When the Al_Zn defect in ZnBeTe2 (Pmn21) is calculated with r²SCAN+rVV10 with HSE06 band edges, the zero phonon line (hole capture at charge -1) is 2.06 eV, the relaxation energy (hole capture at charge -1) is 0.59 eV, the mean phonon energy (hole capture at charge -1) is 20 meV, the lower bound on the Huang Rhys factor (hole capture at charge -1) is 29.5, the classical barrier to nonradiative capture (hole capture at charge -1) is 0.93 eV and the emission peak if radiative (hole capture at charge -1) is 1.48 eV.
We ran r²SCAN with HSE06 band edges on the Si_Mg defect in ordered Mg0.5Hg0.5SiP2 (I-4) and found that its zero phonon line (hole capture at charge +1) is 1.33 eV, its relaxation energy (hole capture at charge +1) is 0.35 eV, its mean phonon energy (hole capture at charge +1) is 36 meV, its lower bound on the Huang Rhys factor (hole capture at charge +1) is 9.7, its classical barrier to nonradiative capture (hole capture at charge +1) is 0.70 eV and its emission peak if radiative (hole capture at charge +1) is 0.99 eV.
When Se vacancy in Ag2SnSeS2 (Cmc21) is calculated with r²SCAN+rVV10 with HSE06 band edges (remark: further charges may be stable), the zero phonon line (hole capture at charge -1) is 0.83 eV, the relaxation energy (hole capture at charge -1) is 0.15 eV, the mean phonon energy (hole capture at charge -1) is 16 meV, the lower bound on the Huang Rhys factor (hole capture at charge -1) is 9.5, the classical barrier to nonradiative capture (hole capture at charge -1) is 0.76 eV and the emission peak if radiative (hole capture at charge -1) is 0.68 eV.
We ran r²SCAN with HSE06 band edges on the Ge_i defect in cubic spinel germanium(IV) nitride (remark: further charges may be stable) and found that its zero phonon line (hole capture at charge 0) is 2.22 eV, its relaxation energy (hole capture at charge 0) is 0.41 eV, its mean phonon energy (hole capture at charge 0) is 72 meV, its lower bound on the Huang Rhys factor (hole capture at charge 0) is 5.7, its classical barrier to nonradiative capture (hole capture at charge 0) is 1.95 eV and its emission peak if radiative (hole capture at charge 0) is 1.80 eV.
When the Ga_i defect in orthorhombic perovskite lanthanum gallate is calculated with r²SCAN with HSE06 band edges (remark: further charges may be stable), the zero phonon line (hole capture at charge +1) is 3.44 eV, the relaxation energy (hole capture at charge +1) is 1.01 eV, the mean phonon energy (hole capture at charge +1) is 59 meV, the lower bound on the Huang Rhys factor (hole capture at charge +1) is 17.3, the classical barrier to nonradiative capture (hole capture at charge +1) is 1.45 eV and the emission peak if radiative (hole capture at charge +1) is 2.43 eV.
We ran DD-RSH-CAM on the P_In defect in ordered In0.5Al0.5P (P-4m2) and found that its zero phonon line (electron capture at charge +2) is 1.25 eV, its relaxation energy (electron capture at charge +2) is 0.25 eV, its mean phonon energy (electron capture at charge +2) is 35 meV, its lower bound on the Huang Rhys factor (electron capture at charge +2) is 7.2, its classical barrier to nonradiative capture (electron capture at charge +2) is 1.00 eV and its emission peak if radiative (electron capture at charge +2) is 1.00 eV.
When the Sb_Ga defect in zincblende gallium(III) arsenide (F-43m) is calculated with DD-RSH-CAM, the zero phonon line (hole capture at charge +1) is 0.88 eV, the relaxation energy (hole capture at charge +1) is 0.29 eV, the mean phonon energy (hole capture at charge +1) is 24 meV, the lower bound on the Huang Rhys factor (hole capture at charge +1) is 12.1, the classical barrier to nonradiative capture (hole capture at charge +1) is 0.30 eV and the emission peak if radiative (hole capture at charge +1) is 0.59 eV.
We ran r²SCAN with HSE06 band edges on the Ti_Nb defect in B-niobium(V) oxide and found that its zero phonon line (electron capture at charge 0) is 3.16 eV, its relaxation energy (electron capture at charge 0) is 1.01 eV, its mean phonon energy (electron capture at charge 0) is 57 meV, its lower bound on the Huang Rhys factor (electron capture at charge 0) is 17.7, its classical barrier to nonradiative capture (electron capture at charge 0) is 1.15 eV and its emission peak if radiative (electron capture at charge 0) is 2.15 eV.
When the Pt_i defect in wurtzite aluminum nitride (P63mc) is calculated with r²SCAN with HSE06 band edges (remark: further charges may be stable), the zero phonon line (electron capture at charge +1) is 3.79 eV, the relaxation energy (electron capture at charge +1) is 0.75 eV, the mean phonon energy (electron capture at charge +1) is 75 meV, the lower bound on the Huang Rhys factor (electron capture at charge +1) is 10.1, the classical barrier to nonradiative capture (electron capture at charge +1) is 3.06 eV and the emission peak if radiative (electron capture at charge +1) is 3.03 eV.
When the V_F defect in AgBi4F13 (I-4) (site 8g at 0.07 0.36 0.89) is calculated with r²SCAN with HSE06 band edges (remark: further charges may be stable), the zero phonon line (hole capture at charge -1) is 3.44 eV, the relaxation energy (hole capture at charge -1) is 1.56 eV, the mean phonon energy (hole capture at charge -1) is 29 meV, the lower bound on the Huang Rhys factor (hole capture at charge -1) is 54.7, the classical barrier to nonradiative capture (hole capture at charge -1) is 0.56 eV and the emission peak if radiative (hole capture at charge -1) is 1.88 eV.
We ran r²SCAN+rVV10 with HSE06 band edges on S vacancy in KCuS (Pnma) (remark: further charges may be stable) and found that its zero phonon line (electron capture at charge +1) is 2.42 eV, its relaxation energy (electron capture at charge +1) is 0.29 eV, its mean phonon energy (electron capture at charge +1) is 23 meV, its lower bound on the Huang Rhys factor (electron capture at charge +1) is 12.6, its classical barrier to nonradiative capture (electron capture at charge +1) is 3.87 eV and its emission peak if radiative (electron capture at charge +1) is 2.13 eV.
When the Sb_Sn defect in ordered MgSn0.5Si0.5As2 (I-4) is calculated with r²SCAN+rVV10 with HSE06 band edges, the zero phonon line (hole capture at charge 0) is 1.30 eV, the relaxation energy (hole capture at charge 0) is 0.20 eV, the mean phonon energy (hole capture at charge 0) is 28 meV, the lower bound on the Huang Rhys factor (hole capture at charge 0) is 7.0, the classical barrier to nonradiative capture (hole capture at charge 0) is 1.53 eV and the emission peak if radiative (hole capture at charge 0) is 1.10 eV.
We ran r²SCAN with HSE06 band edges on the O_F defect in cesium hexafluoroantimonate (R-3) and found that its zero phonon line (hole capture at charge -1) is 5.13 eV, its relaxation energy (hole capture at charge -1) is 1.49 eV, its mean phonon energy (hole capture at charge -1) is 57 meV, its lower bound on the Huang Rhys factor (hole capture at charge -1) is 26.3, its classical barrier to nonradiative capture (hole capture at charge -1) is 2.21 eV and its emission peak if radiative (hole capture at charge -1) is 3.63 eV.
We ran r²SCAN with HSE06 band edges on Ti on Ta's site in Li7TaO6 (R3) and found that its zero phonon line (electron capture at charge 0) is 4.28 eV, its relaxation energy (electron capture at charge 0) is 1.39 eV, its mean phonon energy (electron capture at charge 0) is 68 meV, its lower bound on the Huang Rhys factor (electron capture at charge 0) is 20.3, its classical barrier to nonradiative capture (electron capture at charge 0) is 1.51 eV and its emission peak if radiative (electron capture at charge 0) is 2.89 eV.
When La on Si's site in Si2ON2 (Cmc21) is calculated with hybrid DFT (HSE06), the zero phonon line (electron capture at charge 0) is 4.64 eV, the mean phonon energy (electron capture at charge 0) is 84 meV and the emission width at 300 K (electron capture at charge 0) is 0.83 eV.
When the Mo_Mg defect in double perovskite Ba2MgMoO6 is calculated with r²SCAN with HSE06 band edges (remark: further charges may be stable), the zero phonon line (hole capture at charge +3) is 2.92 eV, the relaxation energy (hole capture at charge +3) is 1.06 eV, the mean phonon energy (hole capture at charge +3) is 71 meV, the lower bound on the Huang Rhys factor (hole capture at charge +3) is 15.0, the classical barrier to nonradiative capture (hole capture at charge +3) is 0.82 eV and the emission peak if radiative (hole capture at charge +3) is 1.86 eV.
When the N_O defect in Lu2O2(O2) (C2/m) (site 4i at 0.4 0 0.55) is calculated with r²SCAN with HSE06 band edges, the zero phonon line (electron capture at charge 0) is 3.25 eV, the relaxation energy (electron capture at charge 0) is 1.08 eV, the mean phonon energy (electron capture at charge 0) is 85 meV, the lower bound on the Huang Rhys factor (electron capture at charge 0) is 12.7, the classical barrier to nonradiative capture (electron capture at charge 0) is 1.09 eV and the emission peak if radiative (electron capture at charge 0) is 2.17 eV.
When the Cl_O defect in lithium niobite (LiNbO2) is calculated with r²SCAN with HSE06 band edges, the zero phonon line (hole capture at charge 0) is 1.52 eV, the relaxation energy (hole capture at charge 0) is 0.26 eV, the mean phonon energy (hole capture at charge 0) is 72 meV, the lower bound on the Huang Rhys factor (hole capture at charge 0) is 3.6, the classical barrier to nonradiative capture (hole capture at charge 0) is 1.54 eV and the emission peak if radiative (hole capture at charge 0) is 1.26 eV.
When the V_In defect in BaLa2In2O7 (P42/mnm) is calculated with r²SCAN with HSE06 band edges, the zero phonon line (electron capture at charge 0) is 2.76 eV and the relaxation energy (electron capture at charge 0) is 3.15 eV.
When the Sb_Te defect in SrSnTeO6 (P312) is calculated with r²SCAN with HSE06 band edges (remark: further charges may be stable), the zero phonon line (electron capture at charge 0) is 2.84 eV, the relaxation energy (electron capture at charge 0) is 1.25 eV, the mean phonon energy (electron capture at charge 0) is 50 meV, the lower bound on the Huang Rhys factor (electron capture at charge 0) is 24.7, the classical barrier to nonradiative capture (electron capture at charge 0) is 0.51 eV and the emission peak if radiative (electron capture at charge 0) is 1.59 eV.
When the Si_As defect in lanthanum arsenate (I41/a) is calculated with r²SCAN with HSE06 band edges, the zero phonon line (electron capture at charge 0) is 4.59 eV, the relaxation energy (electron capture at charge 0) is 1.31 eV, the mean phonon energy (electron capture at charge 0) is 59 meV, the lower bound on the Huang Rhys factor (electron capture at charge 0) is 22.2, the classical barrier to nonradiative capture (electron capture at charge 0) is 2.05 eV and the emission peak if radiative (electron capture at charge 0) is 3.28 eV.
We ran r²SCAN with HSE06 band edges on Zr on Sc's site in AgScSe2 (P-3m1) and found that its zero phonon line (hole capture at charge 0) is 1.28 eV, its relaxation energy (hole capture at charge 0) is 0.19 eV, its mean phonon energy (hole capture at charge 0) is 25 meV, its lower bound on the Huang Rhys factor (hole capture at charge 0) is 7.4, its classical barrier to nonradiative capture (hole capture at charge 0) is 1.62 eV and its emission peak if radiative (hole capture at charge 0) is 1.10 eV.
We ran r²SCAN with HSE06 band edges on the V_F defect in BaZn(CO3)F2 (P63/m) (remark: further charges may be stable) and found that its zero phonon line (hole capture at charge -1) is 5.07 eV, its relaxation energy (hole capture at charge -1) is 1.84 eV, its mean phonon energy (hole capture at charge -1) is 46 meV, its lower bound on the Huang Rhys factor (hole capture at charge -1) is 39.7, its classical barrier to nonradiative capture (hole capture at charge -1) is 1.42 eV and its emission peak if radiative (hole capture at charge -1) is 3.23 eV.
We ran r²SCAN with HSE06 band edges on the Nb_Ti defect in Ca2TiO4 (Pnma) and found that its zero phonon line (hole capture at charge 0) is 4.67 eV, its relaxation energy (hole capture at charge 0) is 1.32 eV, its mean phonon energy (hole capture at charge 0) is 70 meV, its lower bound on the Huang Rhys factor (hole capture at charge 0) is 18.9 and its emission peak if radiative (hole capture at charge 0) is 3.35 eV.